Calculated properties

PBEsol run on SnAg₆ (space group R3̄m) finished: volume of the conventional unit cell (hexagonal axes) = 368.9 Å³, number of formula units Z = 3
r²SCAN+rVV10 run on Ca₂Ge₃Cl₂F₁₂ (space group P1) finished: volume of the conventional unit cell (Z = 1) = 308.6 Å³
r²SCAN+rVV10 run on BiMnCs (space group P4/nmm) finished: volume of the conventional unit cell (Z = 2) = 210.8 Å³, volume per atom = 35.14 Å³
r²SCAN+rVV10 run on MoSi₂O₇ (space group P2₁) finished: volume of the conventional unit cell (80 atoms) = 1029 Å³
r2SCAN run on RuLuKH₆ (space group F4̄3m) finished: volume of the conventional unit cell (Z = 4) = 371.8 Å³, volume per atom = 10.33 Å³
rVV10 run on PbSn₅O₈ (space group P1̄) finished: volume of the conventional unit cell (Z = 1) = 250.0 Å³
r2SCAN run on Cu₂EuRbSe₄ (space group P4mm) finished: volume of the conventional unit cell (8 atoms) = 185.2 Å³
r²SCAN+D3(BJ) run on InSbTe₃ (space group R3m) finished: volume of the conventional unit cell (hexagonal axes, 15 atoms) = 481.3 Å³, volume per atom = 32.08 Å³